DFT results

Q: What does r²SCAN give for NdMg2Cd (Fm-3m) (remark: 4f moments left out)?
A: The net moment is 0.00 μB/formula unit.

Task: estimate the r²SCAN result for ScLiAs (Pnma, orthorhombic).
Answer: net magnetic moment 0.84 μB per formula unit

Q: What does r²SCAN give for sodium diselenide (P63/mmc, hexagonal)?
A: The net magnetic moment is 0.00 μB/formula unit.

Q: What does r2SCAN+D3(BJ) give for MgP2TiTe6 (C2, monoclinic) (remark: not the ground state)?
A: The magnetic moment is 1.12 μB per formula unit.

Q: What does r²SCAN give for Sc2Mg2O5 (C2/m, monoclinic)?
A: The total magnetic moment is 0.00 μB/formula unit.

Task: estimate the r²SCAN result for Ba2VPtO6 (Fm-3m) (remark: another spin order may be lower).
Answer: total magnetic moment per formula unit 0.77 μB

Q: What does GGA-PBEsol give for Rh3Co4Ti (Pmm2) (remark: another spin order may be lower)?
A: The magnetic moment per formula unit is 4.40 μB.

Task: estimate the HSE06+D3 result for Si2OS3 (P-31m, trigonal).
Answer: magnetic moment per formula unit 0.00 μB

Task: estimate the r²SCAN result for Sc2Ca2O5 (P21/m, monoclinic).
Answer: net moment 0.00 μB/formula unit

Q: What does r²SCAN give for AlAuFe2 (I4/mmm, tetragonal)?
A: The total spin moment is 5.41 μB/formula unit.

Task: estimate the r2SCAN+rVV10 result for NdK2Br5 (Pnma, orthorhombic) (remark: 4f moments left out).
Answer: magnetic moment per formula unit 0.00 μB

Task: estimate the r²SCAN result for Zn3Fe2 (I4/mmm, tetragonal).
Answer: net magnetic moment 5.2 μB per formula unit

Task: estimate the GGA-PBEsol result for NiCo (P-6m2, hexagonal).
Answer: total magnetization per formula unit 2.30 μ_B

Task: estimate the GGA-PBE result for GaCeSb2 (C2221, orthorhombic).
Answer: magnetic moment 0.7 μB per formula unit

Q: What does r²SCAN give for Al2CoMn (R-3m, rhombohedral) (remark: the magnetic order is undecided)?
A: The net moment per formula unit is 1.74 μB.

Task: estimate the r2SCAN+rVV10 result for rock-salt lanthanum monosulfide (Fm-3m, cubic).
Answer: total magnetic moment 0.00 μB/formula unit

Q: What does GGA-PBE give for Ti3Mn12Sn (Cm) (remark: another spin order may be lower)?
A: The net magnetic moment is 3.82 μB per formula unit.

Q: What does BLYP give for Ir4FeSi2 (R-3m, rhombohedral) (remark: another spin order may be lower)?
A: The total spin moment is 3.82 μB/formula unit.

Q: What does r2SCAN+rVV10 give for Sn2HgLi2F12 (Cmm2, orthorhombic)?
A: The net moment is 0.00 μB/formula unit.

Task: estimate the PBEsol+SOC result for Al2CoTeO8 (Cmmm, orthorhombic) (remark: other calculations of this phase find no net moment).
Answer: total magnetic moment per formula unit 1.00 μB

Q: What does r²SCAN give for Nb5Sr2NaO10 (Pmc21, orthorhombic)?
A: The net magnetic moment is 0.00 μB per formula unit.

Task: estimate the r²SCAN result for Lu2MnPd2 (Cmce).
Answer: net magnetic moment 0.00 μB per formula unit

Q: What does r²SCAN give for HgY2Ge2 (P4/mbm, tetragonal)?
A: The total magnetic moment per formula unit is 0.00 μB.

Q: What does r2SCAN+rVV10 give for Nb2Ca3O8 (C2/m, monoclinic)?
A: The total magnetic moment per formula unit is 0.00 μB.

Q: What does rSCAN give for CuCs2F6 (Fm-3m, cubic)?
A: The total magnetic moment is 1.00 μB per formula unit.

Task: estimate the LDA result for NiMnSb6 (C2/m, monoclinic) (remark: other calculations of this phase find no net moment).
Answer: magnetic moment per formula unit 1.02 μB

Task: estimate the r²SCAN result for RuTeSe (P213, cubic).
Answer: magnetic moment 0.00 μB/formula unit

Q: What does r²SCAN give for Sn2Ge (P-1)?
A: The total magnetic moment is 0.00 μB per formula unit.

Task: estimate the r²SCAN result for γ-lithium boron nitride.
Answer: total spin moment 0.00 μB/formula unit

Q: What does LDA give for ZnMn6GeC2 (P4/mmm, tetragonal) (remark: another spin order may be lower)?
A: The total spin moment is 7.02 μB/formula unit.

Q: What does r2SCAN+rVV10 give for IrNiGe2 (Pmc21, orthorhombic)?
A: The total spin moment is 0.00 μB per formula unit.

Q: What does r2SCANh give for RaSrZr2O6 (P4/mmm)?
A: The magnetic moment is 0.00 μB per formula unit.